compound	space group	system	functional	result	observed
Ni1 P3 Rh4 Y2	P-4m2	-	DFT (r2SCAN)	volume per atom 15.7 Å^3/atom	-
L10 NiFe	P4/mmm	+1.5% uniaxial strain along [100]	TPSS	density of states N(E) averaged over approximately EF ± 0.2 eV 0.615 states/eV per atom; spin polarization ratio near the Fermi energy -47.11 %; maximum local spin moment 2.642 Bohr magnetons; strain energy Es 2.319 meV atom⁻¹; tension-positive uniaxial stress 4.724 GPa	unstrained Fe0.5Ni0.5 (alloy, Fm-3m): ordered moment 2.6 μB (for Fe, neutron diffraction and magnetometry)